crystal, symmetry, theory, result
MnFe4B2P, I4/mcm, r²SCAN, "ε″ (interband, 0.5 eV) 59; ε″ (interband, 0.75 eV) 44; ε″ (interband, 1 eV) 35; ε″ (interband, 1.25 eV) 27; ε″ (interband, 1.5 eV) 25; ε″ (interband, 2 eV) 20"
Sr5Ir2Zn5, C2/m, r²SCAN, "ε″ (interband, 0.5 eV) 68; ε″ (interband, 0.75 eV) 40; ε″ (interband, 1 eV) 31; ε″ (interband, 1.25 eV) 19; ε″ (interband, 1.5 eV) 16; ε″ (interband, 2 eV) 12"
Tl2Po5, C2/m, r²SCAN+rVV10, "ε″ (interband, 3 eV) 12; ε″ (interband, 5 eV) 4.8"
CsPtSn2, Cmcm, r²SCAN, "ε″ (interband, 3 eV) 8.2; ε″ (interband, 5 eV) 4.6"
La3Ni4As4, Immm, r²SCAN, "ε″ (interband, 0.5 eV) 47; ε″ (interband, 0.75 eV) 37; ε″ (interband, 1 eV) 22; ε″ (interband, 1.25 eV) 21; ε″ (interband, 1.5 eV) 20; ε″ (interband, 2 eV) 13"
YTi2Ir3, P4/mmm, r²SCAN, "ε″ (interband, 0.5 eV) 53; ε″ (interband, 0.75 eV) 44; ε″ (interband, 1 eV) 34; ε″ (interband, 1.25 eV) 25; ε″ (interband, 1.5 eV) 29; ε″ (interband, 2 eV) 31"
Mg3InSn2, C2/c, r²SCAN, "ε″ (interband, 3 eV) 12; ε″ (interband, 5 eV) 2.3"
RhPtSn4, P4/mmm, r²SCAN, "ε″ (interband, 3 eV) 13; ε″ (interband, 5 eV) 9.6"
La3ScSb2, Immm, r²SCAN+rVV10, "ε″ (interband, 0.5 eV) 45; ε″ (interband, 0.75 eV) 28; ε″ (interband, 1 eV) 22; ε″ (interband, 1.25 eV) 18; ε″ (interband, 1.5 eV) 14; ε″ (interband, 2 eV) 9.5"
Co3IrTe8, C2/m, r²SCAN+rVV10, "ε″ (interband, 0.5 eV) 34; ε″ (interband, 0.75 eV) 26; ε″ (interband, 1 eV) 25; ε″ (interband, 1.25 eV) 22; ε″ (interband, 1.5 eV) 18; ε″ (interband, 2 eV) 20"
Ba4AgBi3O12, Im-3m, r²SCAN, "ε″ (interband, 0.5 eV) 19; ε″ (interband, 0.75 eV) 7.4; ε″ (interband, 1 eV) 5.4; ε″ (interband, 1.25 eV) 7.3; ε″ (interband, 1.5 eV) 4.6; ε″ (interband, 2 eV) 3.2"
V2MoCr3, Cmmm, r²SCAN, "ε″ (interband, 3 eV) 31; ε″ (interband, 5 eV) 12"
Ca3Pt2Sn7, Cmmm, r²SCAN, "ε″ (interband, 3 eV) 16; ε″ (interband, 5 eV) 5.9"
Sr3Ni3Ga8, Immm, r²SCAN, "ε″ (interband, 0.5 eV) 51; ε″ (interband, 0.75 eV) 38; ε″ (interband, 1 eV) 37; ε″ (interband, 1.25 eV) 30; ε″ (interband, 1.5 eV) 24; ε″ (interband, 2 eV) 20"
SrNb4O6, P4/mmm, r²SCAN, "ε″ (interband, 0.5 eV) 13; ε″ (interband, 0.75 eV) 19; ε″ (interband, 1 eV) 17; ε″ (interband, 1.25 eV) 19; ε″ (interband, 1.5 eV) 13; ε″ (interband, 2 eV) 13"
Hf4MoGe3, I4/mcm, r²SCAN, "ε″ (interband, 0.5 eV) 60; ε″ (interband, 0.75 eV) 45; ε″ (interband, 1 eV) 35; ε″ (interband, 1.25 eV) 30; ε″ (interband, 1.5 eV) 23; ε″ (interband, 2 eV) 17"
GdNpRu2, P4/mmm, r²SCAN, "ε″ (interband, 0.5 eV) 86; ε″ (interband, 0.75 eV) 58; ε″ (interband, 1 eV) 33; ε″ (interband, 1.25 eV) 28; ε″ (interband, 1.5 eV) 28; ε″ (interband, 2 eV) 23"
Y4IrSn3, Pmm2, r²SCAN, "ε″ (interband, 0.5 eV) 66; ε″ (interband, 0.75 eV) 46; ε″ (interband, 1 eV) 22; ε″ (interband, 1.25 eV) 19; ε″ (interband, 1.5 eV) 21; ε″ (interband, 2 eV) 12"
IrAu2Zn8, Immm, r²SCAN, "ε″ (interband, 0.5 eV) 84; ε″ (interband, 0.75 eV) 54; ε″ (interband, 1 eV) 40; ε″ (interband, 1.25 eV) 31; ε″ (interband, 1.5 eV) 24; ε″ (interband, 2 eV) 16"
La2Rh2Ga, C2/c, r²SCAN, "ε″ (interband, 0.5 eV) 78; ε″ (interband, 0.75 eV) 48; ε″ (interband, 1 eV) 33; ε″ (interband, 1.25 eV) 28; ε″ (interband, 1.5 eV) 25; ε″ (interband, 2 eV) 19"
Ta2V3Mo3, Immm, r²SCAN, "ε″ (interband, 0.5 eV) 93; ε″ (interband, 0.75 eV) 41; ε″ (interband, 1 eV) 30; ε″ (interband, 1.25 eV) 29; ε″ (interband, 1.5 eV) 30; ε″ (interband, 2 eV) 26"
Ti2NbP, Cmcm, r²SCAN, "ε″ (interband, 0.5 eV) 84; ε″ (interband, 0.75 eV) 63; ε″ (interband, 1 eV) 46; ε″ (interband, 1.25 eV) 32; ε″ (interband, 1.5 eV) 26; ε″ (interband, 2 eV) 21"
SrAgAu2Zn, I-4m2, r²SCAN, "ε″ (interband, 3 eV) 4.3; ε″ (interband, 5 eV) 4.8"
Ti2MoFe, P4/mmm, r²SCAN, "ε″ (interband, 0.5 eV) 101; ε″ (interband, 0.75 eV) 77; ε″ (interband, 1 eV) 54; ε″ (interband, 1.25 eV) 35; ε″ (interband, 1.5 eV) 28; ε″ (interband, 2 eV) 20"